Calculated properties

Compound & Symmetry & Theory & Result \\
\hline
triclinic HO$_3$SeTl & P$\bar{1}$ & r²SCAN & hole effective mass at 7° from the c axis 0.93 m_e; m*$_h$ (21° off [111]) 2.4 m_e; m*$_h$ (19° off [1$\bar{1}$0]) 4.5 m_e \\
triclinic C$_8$H$_{14}$Cl$_4$CuN$_4$S$_2$ & P$\bar{1}$ & r2SCAN+rVV10 & average electron effective mass 8.30 m_e \\